Calculated properties

Crystal & Symmetry & Theory & Result \\
\hline
tetragonal Mg4TiPt5 & P4/mmm & r²SCAN & Bader volume averaged over Mg sites 5.1 Å3; Bader volume averaged over Ti sites 9.4 Å3; Bader volume averaged over Pt sites 25.0 Å3 \\
Mg2WRh3 & P4/mmm & r²SCAN & Bader volume averaged over Mg sites 5.1 Å3; Bader volume averaged over W sites 14.1 Å3; Bader volume averaged over Rh sites 21.3 Å3 \\
orthorhombic HfNiRhPt & Pmmm & r²SCAN & Bader volume averaged over Hf sites 11.6 Å3; Bader volume averaged over Ni sites 11.9 Å3; Bader volume averaged over Rh sites 16.3 Å3; Bader volume averaged over Pt sites 18.8 Å3 \\
rhombohedral NpSnCl6 & R-3 & r2SCAN+U & Bader volume averaged over Np sites 18.5 Å3; Bader volume averaged over Sn sites 22.3 Å3; Bader volume averaged over Cl sites 33.1 Å3 \\